Computed values

## Mo5SiB2 (101) surface (I4/mcm), terminated by half a layer of Mo, with Si beneath and, on the other side, terminated by half a layer of Mo, with B beneath
r2SCAN results
avg. surface energy γs: 3.17 J/m^2
mean surface stress (fxx + fyy)/2 (tension positive): 2.7 N/m

## calcium copper gallium germanide (CaCu2GaGe) (Imm2)
r2SCAN results
avg. Bader charge (Ca): 1.40 e
avg. Bader charge (Cu): -0.34 e
avg. Bader charge (Ga): 0.04 e
avg. Bader charge (Ge): -0.76 e

## cesium chromium oxide (Cs2CrO4) (Pnma), (001) facet, Cs-terminated, with 2 O beneath
r2SCAN results
E_surf: 0.20 J/m^2

## Mo-Ru compound MoRu8 (I4/mmm)
SevenNet-0 (machine-learned potential) results
formation energy per atom: -0.04 eV atom⁻¹

## Y-Ru-Ir-Ga compound Y2RuIrGa4 (Amm2)
r2SCAN results
CIELAB lightness: 77
redness (a*): -2
CIELAB yellow-blue coordinate b*: 6
colour coordinate C* (CIELAB): 6

## Sc-Pt-Zn-Ga compound Sc4Pt2ZnGa (R-3m)
r2SCAN results
DOS at EF: 0.44 per eV per atom

## C15H14Cl2CuN6O2 (P-1)
r2SCAN+rVV10 results
⟨V_Bader⟩(Cu): 11.6 Å^3
⟨V_Bader⟩(C): 10.1 Å^3
⟨V_Bader⟩(O): 13.1 Å^3
⟨V_Bader⟩(N): 11.4 Å^3
⟨V_Bader⟩(H): 6.3 Å^3
⟨V_Bader⟩(Cl): 30.9 Å^3

## Sc-Co-Pt-Ga compound Sc2CoPtGa4 (Amm2)
r2SCAN results
modulus of the Co atomic spin moment with SO coupling: 0.53 μB

## a-ZrO2 covered by crystalline NbScN2, with 7 O/nm² at the interface
r2SCAN results
remark: a learned potential made the glass; this method failed its lab check
eWF: 4.626 eV

## cesium rubidium sodium bromide (Cs3Rb4NaBr8) (R-3m)
r2SCAN+rVV10 results
distance to the convex hull: 53 meV/atom
cohesive energy of the solid: 3.10 eV atom⁻¹
calculated density: 3.53 g/cc

## CuTaO3 (Pnma)
r2SCAN+SOC results
remark: The undoped crystal's own electrons and holes change the coefficient by 10 μV/K or more up to 10¹⁸ per cm³ at 600 K and up to 10²⁰ at 900 K, and the second set's often at heavier doping and lower temperature too. Those values, of which some even have their sign reversed, hang on the gap, and on giving electrons and holes the same relaxation time. r2SCAN usually makes a gap too narrow. HSE06 gives these bands a gap of 2.03 eV; The holes are so heavy that they may hop rather than move in bands, which the calculation assumes
intrinsic electrical conductivity divided by the relaxation time at 600 K: 0.0062 ×10¹⁸ per Ω m s
intrinsic electrical conductivity divided by the relaxation time at 900 K: 0.20 ×10¹⁸ per Ω m s

## tin selenide (SnSe3) (P21/m)
rev-vdW-DF2 results
interlayer sliding barrier: 28.46 meV/Å²
interlayer sliding barrier (at the harder gap if there are two): 28.46 meV/Å²

## YOAt (P4/nmm)
r2SCAN+rVV10 results
conduction-band effective mass: 1.60 m₀

## Sn3S2Se4 (P-3m1), P-3m1 configuration, 17% heteroatomic pairs
MACE-MPA-0+D3(BJ) (machine-learned potential) results
energy difference ΔE with respect to the P-3m1 arrangement having 33% dissimilar-atom pairs: -5.677 meV/atom

## barium zinc oxide (BaZn2O3) (Immm)
DD-RSH-CAM with spin-orbit coupling results
calculated DD-RSH-CAM direct–fundamental gap difference Eg,dir − Eg: 0.51 eV

## Sr-Ca-Au compound SrCa2Au3 (Cmmm)
r2SCAN results
volume: 24.8 Å³ per atom

## SiTe2 (Fdd2), temperature: 300
r2SCAN results
phonon thermal conductivity κph in the direction where it is highest, from the Boltzmann equation with r2SCAN at room temperature: 0.38 W m⁻¹ K⁻¹
r2SCAN-BTE orientationally averaged lattice thermal conductivity at room temperature in the isotopically pure limit: 0.31 W m⁻¹ K⁻¹
four-phonon contribution to the total scattering rate of heat-carrying phonons at room temperature (BTE, r2SCAN): 26.8 %
mean free path above which phonons carry half of the heat at room temperature (Boltzmann transport, r²SCAN): 3.4 nm
κ_lat along the a axis at room temperature from the phonon Boltzmann equation in r2SCAN: 0.38 W m⁻¹ K⁻¹
phonon thermal conductivity along b at room temperature from r²SCAN Boltzmann transport calculations: 0.31 W m⁻¹ K⁻¹

## Ga2GePo (I-42d)
r2SCAN+rVV10 results
avg. Bader charge (Ga): 0.40 e
avg. Bader charge (Ge): -0.38 e
avg. Bader charge (Po): -0.42 e

## KGdPdO3 (C2/m), at 300 K
r2SCAN results
50% quantile of the κL-weighted phonon frequency distribution for a 100 nm grain size: 67 1/cm
90% quantile of the κL-weighted phonon frequency distribution for a 100 nm grain size: 332 1/cm

## Ti-Ta-Al compound Ti5TaAl4 (P4/mmm)
r2SCAN results
450 nm reflectance: 53 %
550 nm reflectance: 57 %
633 nm reflectance: 57 %
650 nm reflectance: 58 %

## ordered In0.5Ga0.5N (Pna21)
r2SCAN+rVV10 results
compression modulus: 170 GPa

## thallium iron fluoride (TlFeF4) (C2/c)
r2SCAN+U shifted to the HSE06 gap results
index of refraction at 589 nm for light polarized 37° from the c-axis: 1.80
b-axis refractive index at 589 nm: 1.82
refractive index for 589 nm light polarised at an angle of 17° to the a-axis: 1.83

## W-Ru compound WRu7 (P-6m2), dilute Cu impurity
r2SCAN results
remark: it replaces Ru; with a chemical potential of -0.01 eV for the replaced atom
enthalpy of dissolution of the solute from its elemental form: 0.69 eV

## Mg2RuAl3 (P63/mmc)
r2SCAN results
magnitude of the Ru quadrupole coupling constant: 15.7 MHz
highest zero-field quadrupole resonance frequency of the Ru nuclei: 4.72 MHz
zz component of the Al electric-field-gradient tensor in its principal axis system: 2.82 ×10²¹ V/m²
asymmetry parameter of the electric field gradient at Al: 0.57
magnitude of the Al quadrupole coupling constant: 10.0 MHz
highest zero-field quadrupole resonance frequency of the Al nuclei: 2.84 MHz